First-principles data

Compound & Symmetry & Method & Result \\
\hline
In3P2As & I-4m2 & DFT (r2SCAN) & cell volume 319.6 Å³; number of atoms in the cell 12 \\
rhombohedral GaSiTe & #166 & r2SCAN+rVV10 & cell volume (hexagonal axes) 479.0 Å³; number of formula units Z 6 \\
orthorhombic Sr$_2$CdAs$_2$ & #36 & r2SCAN+rVV10 & cell volume 570.2 Å³; number of formula units Z 4 \\
MgCdZnS3 & P63mc & DFT (r2SCAN) & cell volume (Z = 2) 269.9 Å³ \\
B1 lithium hydride & - & DFT-PBE & cell volume 64.00 Å³; number of formula units Z 4; volume per atom 8.000 Å³ \\
triclinic BaY$_2$Si$_2$O$_7$F$_2$ & #2 & DFT (r2SCAN) & cell volume (28 atoms) 374.4 Å³ \\
monoclinic Ti$_4$HfRuC$_2$N$_4$ & #5 & MACE-MPA-0 (machine-learned potential) & cell volume (Z = 2) 239.5 Å³ \\
alpha-Sn & Fd-3m & GFN1-xTB (tight binding) & cell volume 275.5 Å³; number of atoms in the cell 8 \\